formula, space group, system, functional, upper cut-off frequency enclosing 50% of the integrated spectral thermal conductivity κ(ω) [cm-1], upper cut-off frequency enclosing 90% of the integrated spectral thermal conductivity κ(ω) [cm-1]
RbZn4P3, P4/mmm, at 300 K, r2SCAN, 49, 142
YRhO3, Pnma, at 600 K, r2SCAN, 80, 410
Sr4AlRuO8, Cmmm, at 600 K, r2SCAN, 72, 355
rock-salt YN, -, 600 K, r2SCAN, 116, 323